Within DFT (PBE), Ge3O8Zr (#10) is found to have a unit cell volume (12 atoms) of 126.9 Å³. Within r2SCAN+rVV10, BiBrS (#62) is found to have a conventional cell volume (Z = 4) of 339.5 Å³. Nb2O10TaV (#6) was studied in CHGNet 0.3.0 (machine-learned potential), where its conventional cell volume equals 196.3 Å³ and its number of formula units Z equals 1. NaOSY (#166) was studied in hybrid DFT (HSE06), where its cell volume V (hexagonal axes) equals 431.4 Å³ and its number of atoms in the cell equals 24. Cr3HfMgN5 (#8) was studied in DFT (r2SCAN), where its unit cell volume (Z = 2) equals 194.8 Å³. As3GaIn3P (#6) was studied in DFT (PBEsol), where its cell volume V equals 417.1 Å³ and its number of atoms in the cell equals 16. Br2Hg3Se2 (#12) was studied in rVV10, where its cell volume (56 atoms) equals 1691 Å³. Within PET-OMat-S (machine-learned potential), CMnO2Sr (#47) is found to have a unit cell volume of 62.86 Å³ and a number of atoms in the cell of 5. InGaTe5 (Cmc21) was studied in HSE06+D3, where its conventional cell volume equals 954.0 Å³, its number of formula units Z equals 4 and its volume per atom equals 34.07 Å³. Ge2NiY (#166) was studied in DFT (PBEsol), where its cell volume (hexagonal axes, 12 atoms) equals 206.9 Å³ and its volume per atom equals 17.24 Å³. In2NiPt2ZnZr3 (#38) was studied in DFT (r2SCAN), where its unit cell volume equals 326.7 Å³ and its number of formula units Z equals 2. Tl2MnCl2Br4 (I4/mmm) was studied in hybrid DFT (HSE06), where its unit cell volume equals 542.2 Å³ and its number of atoms in the cell equals 18.